Calculated properties

DFT (r2SCAN) run on La4 Mn1 O1 Se6 (space group P63mc, hexagonal) (remark: without LO-TO splitting) finished: highest phonon wavenumber at q = 0 (without LO–TO splitting) = 345 cm-1
DFT (r2SCAN) run on Ba5 Nb2 O11(110) slab (space group C2/c, monoclinic), terminated by half a plane of Ba4O2, with O beneath finished: calculated surface band gap = 0.00 eV